According to SOGGA11, FeCl4 (space group I-42m) has a total magnetic moment of 4.0 μB per formula unit.
At the r2SCAN meta-GGA level, Sr3BiCuTi3O12 (space group R3c) shows a total magnetic moment of 0.00 μB per formula unit.
According to r2SCAN meta-GGA, B1 Be1 Ta1 (space group I41md) has a total magnetic moment of 0.00 μB per formula unit.
At the r2SCAN meta-GGA level, Ni2 Sc5 Si1 (space group I4/mcm) shows a total magnetic moment of 0.00 μB per formula unit.
At the rev-vdW-DF2 level, Mo1 Ni1 Si1 (space group F-43m) (remark: another spin order may be lower) shows a total magnetic moment of 1.27 μB per formula unit.
At the r2SCAN+U level, Ba3Mo2O8 (space group C2) shows a total magnetic moment of 0.00 μB per formula unit.
At the r2SCAN+U level, Ba5 Co2 Nb2 O14 (space group P-3m1) shows a total magnetic moment of 0.00 μB per formula unit.
According to r2SCAN meta-GGA, Cs2 Cu1 Nb1 O1 Te3 (space group P21/c) has a total magnetic moment of 0.00 μB per formula unit.
At the r2SCAN meta-GGA level, Ba4AlVO8 (space group Pc) shows a total magnetic moment of 0.00 μB per formula unit.
According to r2SCAN meta-GGA, K2 O7 Sn3 (space group Pnma) has a total magnetic moment of 0.00 μB per formula unit.
According to r2SCAN meta-GGA, Hg1 Ra2 Si1 Sr2 (space group P21/m) has a total magnetic moment of 0.00 μB per formula unit.
At the r2SCANh level, In5 Lu6 O18 Y1 (space group Cm) shows a total magnetic moment of 0.00 μB per formula unit.
According to r2SCAN+U, Ca2CoTaO6 (space group P21/c) has a total magnetic moment of 0.00 μB per formula unit.
According to r2SCAN meta-GGA, Re1 Ru2 Sc1 Si4 (space group P-1) has a total magnetic moment of 0.00 μB per formula unit.
At the DFT (PBE) level, As1 Cl1 Mn2 (space group P-6m2) shows a total magnetic moment of 0.00 μB per formula unit.
According to HSE06 hybrid DFT, Cl6 Co1 Rb2 Zn1 (space group P-3m1) (remark: another spin order may be lower) has a total magnetic moment of 3.0 μB per formula unit.
At the r2SCAN meta-GGA level, As2 Ba1 K2 Li2 Ni1 S2 (space group Pmma) shows a total magnetic moment of 0.00 μB per formula unit.
At the r2SCAN meta-GGA level, Ag2 In1 Sr1 (space group Pmma) shows a total magnetic moment of 0.00 μB per formula unit.
At the DFT (PBE) level, Al3 Er3 Pd2 Si1 (space group P-62m) (remark: 4f moments left out) shows a total magnetic moment of 0.00 μB per formula unit.
At the r2SCAN+rVV10 level, Ca1 Pb4 Te5 (space group R-3m) shows a total magnetic moment of 0.00 μB per formula unit.
According to r2SCAN meta-GGA, Co1 Cr2 Na3 O6 (space group C2/m) has a total magnetic moment of 0.00 μB per formula unit.
According to r2SCAN meta-GGA, B3 N1 Ti3 (space group Cmcm) has a total magnetic moment of 0.00 μB per formula unit.
At the r2SCAN meta-GGA level, Ru2ZnAl (space group Fm-3m) (remark: the magnetic order is undecided) shows a total magnetic moment of 1.17 μB per formula unit.
At the r2SCAN meta-GGA level, Ni31 Si12 (space group P321) shows a total magnetic moment of 0.00 μB per formula unit.
At the r2SCAN meta-GGA level, Ca2 Tl1 (space group P63/mmc) shows a total magnetic moment of 0.00 μB per formula unit.
At the r2SCAN meta-GGA level, AgFeRh4AlGa (space group I-4m2) (remark: another spin order may be lower) shows a total magnetic moment of 4.85 μB per formula unit.
At the PBEsol+SOC level, Co1 Fe1 Pd1 Pt1 (space group Pmmm) (remark: another spin order may be lower) shows a total magnetic moment of 5.41 μB per formula unit.
According to r2SCAN meta-GGA, Zr6Pb2C5 (space group P-3m1) has a total magnetic moment of 0.00 μB per formula unit.
According to r2SCAN+rVV10, Al2 N5 P1 Zn2 (space group Cmc21) has a total magnetic moment of 0.00 μB per formula unit.
At the r2SCAN+rVV10 level, Al2 Pb1 Te4 (space group Cccm) shows a total magnetic moment of 0.00 μB per formula unit.
At the r2SCAN meta-GGA level, Ta2W6CoAl (space group P2/m) (remark: the magnetic order is undecided) shows a total magnetic moment of 0.00 μB per formula unit.
According to HSE06+D3, Cl6 Fe1 Mn2 (space group Pnnm) has a total magnetic moment of 0.00 μB per formula unit.